First-principles data

At the r2SCAN meta-GGA level, Mg2VB6 (R-3m) shows a magnetic moment per formula unit of 0.00 μB.